DFT results

rVV10 run on GdPd₃ [Pm-3m, cubic] finished: spin moment of Gd = 6.94 μB
RPBE run on GdIn3 [Pm-3m] finished: spin moment of Gd = 7.04 μB
r²SCAN+D3 run on GdMnO₃ [Pnma, orthorhombic] finished: spin moment of Gd = 6.85 μB, spin moment of Mn = 3.27 μB